At the r²SCAN+SOC level, Nb2CrIr9 [P4/mmm] shows an orbital moments (spins along c, Cr) of 0.053 μB and an orbital moments (spins along a, Cr) of 0.031 μB. According to r²SCAN+SOC, TaCrAl [Imma] has an orbital moments (spins along c, Cr) of -0.054 μB and an orbital moments (spins along a, Cr) of -0.049 μB. At the r²SCAN+SOC level, ScNiPt2 [P4/mmm] shows an orbital moments (spins along a, Pt) of 0.030 μB. According to r²SCAN+SOC, CoNi3 [P63/mmc] has an orbital moments (spins along c, Co) of 0.078 μB, an orbital moments (spins along c, Ni) of 0.049 μB, an orbital moments (spins along a, Co) of 0.079 μB and an orbital moments (spins along a, Ni) of 0.046 μB. According to r²SCAN+SOC, CuNi5Se8 [F-43m] has an orbital moments (spins along a, Cu) of 0.002 μB. At the r²SCAN+SOC level, Ni2Rh5Pt2 [C2/m] shows an orbital moments (spins along b, Ni) of 0.048 μB. According to r²SCAN+SOC, CuMgFeF6 [P42nm] has an orbital moments (spins along c, Cu) of 0.072 μB, an orbital moments (spins along c, Fe) of 0.039 μB, an orbital moments (spins along a, Cu) of 0.043 μB and an orbital moments (spins along a, Fe) of 0.036 μB. According to r²SCAN+SOC, CoNi [Pmma] has an orbital moments (spins along c, Co) of 0.070 μB, an orbital moments (spins along c, Ni) of 0.040 μB, an orbital moments (spins along a, Co) of 0.066 μB and an orbital moments (spins along a, Ni) of 0.040 μB. According to r²SCAN+SOC, Co5PdPt2 [I4/mmm] has an orbital moments (spins along a, Pd) of 0.011 μB. At the r²SCAN+SOC level, VCoNiRh [Pmmm] shows an orbital moments (spins along a, V) of -0.009 μB, an orbital moments (spins along a, Co) of 0.057 μB, an orbital moments (spins along a, Ni) of 0.014 μB, an orbital moments (spins along b, V) of -0.016 μB and an orbital moments (spins along b, Co) of 0.061 μB. According to r²SCAN+SOC, TiV2Te6 [C2/m] has an orbital moments (spins along b, V) of -0.017 μB.